{"formula": "Gd2Si2O7", "sg": "P-1", "expt.": "density 5.99 g/cm³ (type B (triclinic), powder, X-ray density)", "xc": "DFT (r2SCAN)", "crystal density [g/cm3]": 5.91, "decomposition energy (negative if stable) [meV atom⁻¹]": -24, "atomisation energy per atom [eV/atom]": 6.83}
{"formula": "Nb2SbO7F", "sg": "Cmmm", "xc": "DFT (r2SCAN)", "c-axis hole mass mh,c [mₑ]": 1.2, "hole effective mass along the a axis [mₑ]": 3.6, "hole eff. mass (b direction) [mₑ]": 7.8}